{"formula": "cobalt manganese oxide (CoMnO₄)", "sg": "Pmc2₁", "xc": "r2SCAN+U+rVV10", "elastic shear modulus [GPa]": 47.0, "Young's modulus of elasticity [GPa]": 117, "negative ratio of transverse to axial strain": 0.25, "ρ_calc [g/cm3]": 4.84, "hydrostatic bulk modulus [GPa]": 45.0, "Ranganathan–Ostoja-Starzewski anisotropy index": 11}
{"formula": "ScCu2Al3", "sg": "P6/mmm", "xc": "DFT (PBEsol)", "mean atomic volume [Å³ per atom]": 15.5}
{"formula": "junction between Ba₀.₅Ca₀.₅Sn₀.₅Ti₀.₅O₃ and KNbO₃ on a (001) SrTiO₃ substrate", "xc": "a dielectric-dependent hybrid + spin-orbit coupling", "remark": "this method failed a lab check: barrier for electrons", "CBM of the second layer relative to the first layer [eV]": -1.851}
{"formula": "FeZr6Cl14", "sg": "Cmce", "xc": "r2SCAN+rVV10", "E_above_hull [meV atom⁻¹]": 0.0, "cohesive energy per atom [eV per atom]": 4.83, "ρ_calc [g/cm3]": 3.40}